First-principles data

formula & symmetry & theory & result \\
\hline
NiAl32Sb32 & P-43m & r²SCAN & unit cell volume 1884 Å³; number of formula units Z 1 \\
MgCaAsI & Pmm2 & AM05 & unit cell volume (4 atoms) 145.8 Å³ \\
Nb2Pd & P4/nmm & r²SCAN & conventional cell volume 102.0 Å³; number of formula units Z 2; volume per atom 17.00 Å³ \\
AgLiB$_{2}$S$_{4}$ & I-4 & HSE & unit cell volume (16 atoms) 246.3 Å³; volume per atom 15.39 Å³ \\
Pd$_{3}$Sc$_{2}$Mg & P4/mmm & GGA-PBEsol & volume of the conventional unit cell (6 atoms) 101.1 Å³; volume per atom 16.86 Å³ \\
CMn2 & P-3m1 & mBEEF & cell volume (Z = 1) 31.36 Å³; volume per atom 10.45 Å³ \\
GaCo$_{3}$Ge$_{2}$ & P6/mmm & r²SCAN & cell volume V 82.32 Å³; number of atoms in the cell 6 \\
Co$_{2}$Li$_{9}$Ca & P6/mmm & GGA-PBEsol & volume of the conventional unit cell (12 atoms) 206.3 Å³; volume per atom 17.19 Å³ \\
NbPtGe & Pnma & HSE & unit cell volume 190.5 Å³; number of formula units Z 4; volume per atom 15.87 Å³ \\
Sn$_{3}$Ti$_{2}$S$_{6}$Se$_{4}$ & P3m1 & r2SCAN+D3(BJ) & volume of the unit cell 341.2 Å³; number of atoms in the cell 15; volume per atom 22.74 Å³ \\
Pu$_{2}$BiRb$_{3}$Te$_{6}$ & C2/m & r2SCAN+rVV10 & unit cell volume 925.4 Å³; number of atoms in the cell 24; volume per atom 38.56 Å³ \\
CrTiO$_{4}$ & Cmmm & PET-OMat-S (machine-learned potential) & volume of the unit cell 124.4 Å³; number of formula units Z 2 \\